β-H2O8P2Ti by r2SCAN+rVV10 → gravimetric heat capacity at constant volume (298 K) 0.787 J/(g K)
orthorhombic NaAl(CO3)(OH)2 (No. 74) by DFT (r2SCAN) → gravimetric heat capacity at constant volume (298 K) 0.956 J/(g K)
monoclinic Bi2In4S9 (No. 11) by r2SCAN+rVV10 → gravimetric heat capacity at constant volume (298 K) 0.297 J/(g K)
rhombohedral B3O9ScSr3 (No. 148) by DFT (r2SCAN) → gravimetric heat capacity at constant volume (298 K) 0.557 J/(g K)